Calculated properties

Formula  Symmetry  System  Theory  Remark  Result
CrNiAs  P-62m  -  r2SCAN  -  plasma frequency 2.11 eV; rms Fermi velocity 3.00 ×10⁵ m/s; resistivity times mean free path 36.8 ×10⁻¹⁶ Ω m²; lowest plasma frequency 2.07 eV; highest plasma frequency 2.12 eV; resistivity times mean free path along best axis 36.1 ×10⁻¹⁶ Ω m²
MgP4  P21/c  interstitial H, in the growth that favours it most  r2SCAN with HSE06 band edges  further charges may be stable  formation energy with Fermi level in mid gap 1.29 eV
ZrNi₂Si₃  I4/mmm, tetragonal  -  r2SCAN  -  density of states within about 0.4 eV of the Fermi level 0.359 states/eV per atom
amorphous silicon aluminum boron oxide (Si₀.₅₈Al₀.₃₃B₀.₀₉O₁.₇₉)  -  -  r2SCAN+rVV10  a learned potential made the glass  harmonic heat capacity (500 K) 1.00 J/(g K); harmonic heat capacity (600 K) 1.07 J/(g K)
PdCr₆S₈  R3̄, rhombohedral  -  r2SCAN  -  mean electron mass 4.30 m_e
Zn₂Si₂SbAs₃  C2, monoclinic  Zn vacancy  r2SCAN with HSE06 band edges  -  transition level above valence band (0/-1) 0.08 eV; transition level below conduction band (0/-1) 1.30 eV; transition level above valence band (-1/-2) 0.38 eV; transition level below conduction band (-1/-2) 1.00 eV
RbSn2Br5  I4/mcm  -  rev-vdW-DF2  -  energy of formation -1.09 eV/atom
YZn₂Sn  P4/mmm, tetragonal  -  r2SCAN  -  permittivity at 633 nm (ε1) -7.8; permittivity at 633 nm (ε2) 32
BaPm2PdO5  P4/mbm  -  r2SCAN  -  nearest neighbours (Pd–O) 2.00 Å; nearest neighbours (Pm–O) 2.30 Å; nearest neighbours (Ba–O) 2.95 Å
BaSn2Bi  Cmcm  -  r2SCAN+rVV10  -  interband ε2 (3 eV) 15; interband ε2 (5 eV) 5.6
Hf4GaAlN2  P-6m2  -  PET-MAD-S 1.6 (machine-learned potential)  -  bulk modulus 148 GPa
YMn₁₂C₆  R3̄m, rhombohedral  -  r2SCAN  -  mean Bader basin volume (Y) 14.8 Å³; mean Bader basin volume (Mn) 9.9 Å³; mean Bader basin volume (C) 10.1 Å³
K2I3BrF2  I4mm  -  r2SCAN+D3(BJ)  -  hole mass (harmonic mean over directions) 1.081 m_e
LaAlSe₂  Cm, monoclinic  at a pressure of 3 GPa  r2SCAN0  -  median energy of the optical transitions 5.221 eV
Sr₂CuO₂F  R3̄m, rhombohedral  -  r2SCAN shifted to the HSE06 gap  -  onset of direct absorption at 1 per μm 4.52 eV; calculated onset above band gap 0.69 eV; onset of direct absorption at 10 per μm 4.65 eV; direct absorption at 589 nm 0.00 per μm; efficiency of an ideal solar cell 0.5 μm thick by direct absorption 0.0 %
MgBeSn₂P₄  I4̄, tetragonal  antisite Sn on the Mg sublattice  r2SCAN with HSE06 band edges  further charges may be stable  unpaired electrons (charge +2) 0.00; unpaired electrons (charge +1) 1; unpaired electrons (charge 0) 0.00